NaBiCoF6 (P-31c); r2SCAN+U; Na-site Vzz: 0.44 ×10²¹ V/m²; η of the EFG at Na: 0.00; absolute value of eQV_zz/h at the sodium nucleus: 1.12 MHz; highest Na NQR frequency: 0.559 MHz; Bi-site Vzz: -1.63 ×10²¹ V/m²; η of the EFG at Bi: 0.05